DFT results

Crystal  Space group  Theory  Result
Cd2SnZnO4  Pmm2  DFT-LDA  unit-cell volume (8 atoms) 120.3 Å³
Ti4CoZn3  P4/mmm  r²SCAN  unit-cell volume (8 atoms) 116.8 Å³
Mg2PtSn  P63/mmc  r2SCAN+D3(BJ)-ATM  unit-cell volume 154.0 Å³; number of atoms in the cell 8
D022 VNi3  I4/mmm  AM05  unit-cell volume 85.92 Å³; number of formula units Z 2
Hf3Nb3B4  Amm2  GGA-PBEsol  unit-cell volume 264.8 Å³; number of atoms in the cell 20
MgLa2WO6  R-3  GGA-PBE  unit-cell volume (hexagonal axes, Z = 3) 381.5 Å³; volume per atom 12.72 Å³
NiF3  R-3  HSE  unit-cell volume (hexagonal axes, 24 atoms) 268.6 Å³; volume per atom 11.19 Å³
Ba3Pd2Cu2  C2/m  PET-OMat-S (machine-learned potential)  unit-cell volume 406.4 Å³; number of formula units Z 2; volume per atom 29.03 Å³